ordered Sn3AsTe0.5Se1.5 (C2/m) by r2SCAN+rVV10 → unit cell volume (24 atoms) 631.2 Å³
BaGa4O7 (Pmn21) by r2SCAN → unit cell volume 342.2 Å³, number of atoms in the cell 24, volume per atom 14.26 Å³